Calculated properties

hexagonal LaFeAl9 intermetallic (P6_3/mmc, hexagonal) by r2SCAN -> La 5d PDOS at E_F (states/eV/La atom) 0.52, La 4f PDOS at E_F (states/eV/La atom) 0.15, Fe 3d PDOS at E_F (states/eV/Fe atom) 0.68, Al 3p PDOS at E_F (states/eV/Al atom) 0.27
rock-salt CeS by r2SCAN -> Ce 5d PDOS at E_F (states/eV/Ce atom) 0.75, Ce 4f PDOS at E_F (states/eV/Ce atom) 0.84, S 3p PDOS at E_F (states/eV/S atom) 0.039
hexagonal titanium antimonide Ti5Sb3 (P6_3/mcm, hexagonal) by r2SCAN -> Ti 3d PDOS at E_F (states/eV/Ti atom) 0.98, Sb 5s PDOS at E_F (states/eV/Sb atom) 0.005, Sb 5p PDOS at E_F (states/eV/Sb atom) 0.064
hexagonal Cr2AsSe (P-6m2, hexagonal) by r2SCAN -> Cr 3d PDOS at E_F (states/eV/Cr atom) 0.25, As 4s PDOS at E_F (states/eV/As atom) 0.033, As 4p PDOS at E_F (states/eV/As atom) 0.11, Se 4p PDOS at E_F (states/eV/Se atom) 0.16
orthorhombic Ni5Rh6Ir intermetallic (Cmmm, orthorhombic) by r2SCAN -> Ni 3d PDOS at E_F (states/eV/Ni atom) 0.95, Rh 4d PDOS at E_F (states/eV/Rh atom) 1.10, Ir 5d PDOS at E_F (states/eV/Ir atom) 1.04
tetragonal Sc4TcTl3 intermetallic (P4/mmm, tetragonal) by r2SCAN -> Sc 3d PDOS at E_F (states/eV/Sc atom) 0.79, Tc 4d PDOS at E_F (states/eV/Tc atom) 0.47, Tl 6s PDOS at E_F (states/eV/Tl atom) 0.030, Tl 6p PDOS at E_F (states/eV/Tl atom) 0.24
Tl2GaF8 (C2/m) by r2SCAN -> Tl 6s PDOS at E_F (states/eV/Tl atom) 0.32, Tl 6p PDOS at E_F (states/eV/Tl atom) 0.024, Ga 4s PDOS at E_F (states/eV/Ga atom) 0.008, Ga 4p PDOS at E_F (states/eV/Ga atom) 0.022, F 2p PDOS at E_F (states/eV/F atom) 0.046
tetragonal Nb2VPd9 intermetallic (P4/mmm, tetragonal) by r2SCAN -> Nb 4d PDOS at E_F (states/eV/Nb atom) 0.78, V 3d PDOS at E_F (states/eV/V atom) 0.14, Pd 4d PDOS at E_F (states/eV/Pd atom) 0.079
monoclinic Pd8Ge2Si (C2/m, monoclinic) by r2SCAN -> Pd 4d PDOS at E_F (states/eV/Pd atom) 0.23, Ge 4s PDOS at E_F (states/eV/Ge atom) 0.061, Ge 4p PDOS at E_F (states/eV/Ge atom) 0.40, Si 3p PDOS at E_F (states/eV/Si atom) 0.34
orthorhombic lutetium cobalt silicide LuCoSi (Pnma, orthorhombic) by r2SCAN -> Lu 5d PDOS at E_F (states/eV/Lu atom) 0.49, Lu 4f PDOS at E_F (states/eV/Lu atom) 0.005, Co 3d PDOS at E_F (states/eV/Co atom) 0.73, Si 3p PDOS at E_F (states/eV/Si atom) 0.35
tetragonal Nb2Ni9Zn intermetallic (P4/mmm, tetragonal) by r2SCAN -> Nb 4d PDOS at E_F (states/eV/Nb atom) 0.34, Ni 3d PDOS at E_F (states/eV/Ni atom) 0.10, Zn 3d PDOS at E_F (states/eV/Zn atom) 0.001
rhombohedral americium rhenium oxide Am6ReO12 (R-3, rhombohedral) by r2SCAN -> Am 6d PDOS at E_F (states/eV/Am atom) 0.050, Am 5f PDOS at E_F (states/eV/Am atom) 0.57, Re 5d PDOS at E_F (states/eV/Re atom) 2.08, O 2p PDOS at E_F (states/eV/O atom) 0.16
tetragonal LaPt2Ga2 intermetallic (P4/nmm, tetragonal) by r2SCAN -> La 5d PDOS at E_F (states/eV/La atom) 0.88, La 4f PDOS at E_F (states/eV/La atom) 0.11, Pt 5d PDOS at E_F (states/eV/Pt atom) 0.39, Ga 4s PDOS at E_F (states/eV/Ga atom) 0.067, Ga 4p PDOS at E_F (states/eV/Ga atom) 0.58
hexagonal La3Mg3Ir2Pd intermetallic (P-62m, hexagonal) by r2SCAN -> La 5d PDOS at E_F (states/eV/La atom) 0.92, La 4f PDOS at E_F (states/eV/La atom) 0.085, Ir 5d PDOS at E_F (states/eV/Ir atom) 0.29, Pd 4d PDOS at E_F (states/eV/Pd atom) 0.11
rhombohedral Li3Pd3Zn2 intermetallic (R3m, rhombohedral) by r2SCAN -> Pd 4d PDOS at E_F (states/eV/Pd atom) 0.19, Zn 3d PDOS at E_F (states/eV/Zn atom) 0.008
hexagonal YAuZn4 intermetallic (P-6m2, hexagonal) by r2SCAN -> Y 4d PDOS at E_F (states/eV/Y atom) 0.85, Au 5d PDOS at E_F (states/eV/Au atom) 0.065, Zn 3d PDOS at E_F (states/eV/Zn atom) 0.007
Ca4AgIn (P21/m) by r2SCAN -> Ca 3d PDOS at E_F (states/eV/Ca atom) 0.53, Ag 4d PDOS at E_F (states/eV/Ag atom) 0.021, In 5s PDOS at E_F (states/eV/In atom) 0.021, In 5p PDOS at E_F (states/eV/In atom) 0.90
trigonal GdYPBr2 (P3m1, trigonal) by r2SCAN+rVV10 -> Gd 5d PDOS at E_F (states/eV/Gd atom) 0.51, Gd 4f PDOS at E_F (states/eV/Gd atom) 0.065, Y 4d PDOS at E_F (states/eV/Y atom) 0.47, P 3p PDOS at E_F (states/eV/P atom) 0.047, Br 4p PDOS at E_F (states/eV/Br atom) 0.038
rhombohedral titanium carbide Ti2C (R-3m, rhombohedral) by r2SCAN -> Ti 3d PDOS at E_F (states/eV/Ti atom) 0.91, C 2p PDOS at E_F (states/eV/C atom) 0.054
tetragonal Zr2NbIn intermetallic (P4/mmm, tetragonal) by r2SCAN -> Zr 4d PDOS at E_F (states/eV/Zr atom) 0.74, Nb 4d PDOS at E_F (states/eV/Nb atom) 1.27, In 5s PDOS at E_F (states/eV/In atom) 0.018, In 5p PDOS at E_F (states/eV/In atom) 0.48
orthorhombic LaAuGa intermetallic (Imm2, orthorhombic) by r2SCAN -> La 5d PDOS at E_F (states/eV/La atom) 0.69, La 4f PDOS at E_F (states/eV/La atom) 0.076, Au 5d PDOS at E_F (states/eV/Au atom) 0.038, Ga 4s PDOS at E_F (states/eV/Ga atom) 0.019, Ga 4p PDOS at E_F (states/eV/Ga atom) 0.22
hexagonal WC (P-6m2) by r2SCAN -> W 5d PDOS at E_F (states/eV/W atom) 0.19, C 2p PDOS at E_F (states/eV/C atom) 0.068
orthorhombic Ca3Ag4Ga4 intermetallic (Immm, orthorhombic) by r2SCAN -> Ca 3d PDOS at E_F (states/eV/Ca atom) 0.37, Ag 4d PDOS at E_F (states/eV/Ag atom) 0.070, Ga 4s PDOS at E_F (states/eV/Ga atom) 0.045, Ga 4p PDOS at E_F (states/eV/Ga atom) 0.70
monoclinic rhodium tin antimonide Rh4Sn3Sb (Pm, monoclinic) by r2SCAN -> Rh 4d PDOS at E_F (states/eV/Rh atom) 0.44, Sn 5s PDOS at E_F (states/eV/Sn atom) 0.052, Sn 5p PDOS at E_F (states/eV/Sn atom) 0.37, Sb 5s PDOS at E_F (states/eV/Sb atom) 0.044, Sb 5p PDOS at E_F (states/eV/Sb atom) 0.40
cubic Sc4NiAl12 intermetallic (Im-3m, cubic) by r2SCAN -> Sc 3d PDOS at E_F (states/eV/Sc atom) 0.54, Ni 3d PDOS at E_F (states/eV/Ni atom) 0.20, Al 3p PDOS at E_F (states/eV/Al atom) 0.14
triclinic tantalum nickel germanide Ta2NiGe (P-1, triclinic) by r2SCAN -> Ta 5d PDOS at E_F (states/eV/Ta atom) 0.83, Ni 3d PDOS at E_F (states/eV/Ni atom) 0.66, Ge 4s PDOS at E_F (states/eV/Ge atom) 0.026, Ge 4p PDOS at E_F (states/eV/Ge atom) 0.15
tetragonal Pt12CuZn3 intermetallic (P4/mmm, tetragonal) by r2SCAN -> Pt 5d PDOS at E_F (states/eV/Pt atom) 0.83, Cu 3d PDOS at E_F (states/eV/Cu atom) 0.27, Zn 3d PDOS at E_F (states/eV/Zn atom) 0.015
monoclinic Y6Ge2AsTe3 (C2/m, monoclinic) by r2SCAN+rVV10 -> Te 5p PDOS at E_F (states/eV/Te atom) 0.046
cubic barium indium oxide Ba12In3O4 (Im-3, cubic) by r2SCAN+rVV10 -> Ba 5d PDOS at E_F (states/eV/Ba atom) 0.42, In 5s PDOS at E_F (states/eV/In atom) 0.012, In 5p PDOS at E_F (states/eV/In atom) 1.49, O 2p PDOS at E_F (states/eV/O atom) 0.007
orthorhombic La4RhSn8 intermetallic (Pmm2, orthorhombic) by r2SCAN -> La 5d PDOS at E_F (states/eV/La atom) 0.59, La 4f PDOS at E_F (states/eV/La atom) 0.075, Rh 4d PDOS at E_F (states/eV/Rh atom) 0.59, Sn 5s PDOS at E_F (states/eV/Sn atom) 0.028, Sn 5p PDOS at E_F (states/eV/Sn atom) 0.37
AgZnAl (P3m1) by r2SCAN -> Ag 4d PDOS at E_F (states/eV/Ag atom) 0.051, Zn 3d PDOS at E_F (states/eV/Zn atom) 0.008, Al 3p PDOS at E_F (states/eV/Al atom) 0.28
trigonal barium indium iridium oxide BaInIrO6 (P312, trigonal) by r2SCAN -> Ba 5d PDOS at E_F (states/eV/Ba atom) 0.11, In 5s PDOS at E_F (states/eV/In atom) 0.036, In 5p PDOS at E_F (states/eV/In atom) 0.074, Ir 5d PDOS at E_F (states/eV/Ir atom) 1.94, O 2p PDOS at E_F (states/eV/O atom) 0.55